{"compound": "K2ICl", "space_group": "P4/mmm", "method": "GGA-PBEsol", "unit cell volume [Å³]": 150.7, "number of formula units Z": 1}
{"compound": "HfTe3Se", "space_group": "Ama2", "method": "HSE", "unit cell volume [Å³]": 600.6, "number of atoms in the cell": 20}